Simulation summary

ilmenite-type CuVO3 (R-3), +1.5% uniaxial strain along [0001] by DFT (r2SCAN) => mean strain normal to the load axis -0.334 %
AgAlGeS4 (I-4), +2% uniaxial strain along [001] by DFT (PBEsol) => mean strain normal to the load axis -0.930 %
alpha-Zn3P2 (#137), -1.2% uniaxial deformation along [001] by DFT (r2SCAN) => mean strain normal to the load axis 0.390 %
Hg3CdS2Te2 (#160), +2% uniaxial deformation along [1-100] by DFT (r2SCAN) => mean strain normal to the load axis -0.709 %
1T-PdSe2 (#164), +1.2% uniaxial deformation along [0001] by DFT (r2SCAN) => mean strain normal to the load axis -0.190 %
ordered Cd0.5Zn0.5S (#160), -2.4% uniaxial deformation along [0001] by DFT (r2SCAN) => mean strain normal to the load axis 0.764 %
CrPt7 (I4/mmm), -1.5% uniaxial strain along [001] by DFT (r2SCAN) => mean strain normal to the load axis 0.577 %
W5Nb4 (#139), +2.4% uniaxial deformation along [110] by DFT (r2SCAN) => mean strain normal to the load axis -0.810 %